Simulation summary

- Ac₂OTe₄ (No. 38): r²SCAN, from the optical spectrum ħω_p (Drude) 5.67 eV